* B2 PrMg(100)/orthorhombic Cu2GeTe3(010) junction: r²SCAN+rVV10 ideal work of separation 2.43 J/m^2, shortest film–substrate distance 2.84 Å, work function difference (PrMg minus Cu2GeTe3) -2.05 eV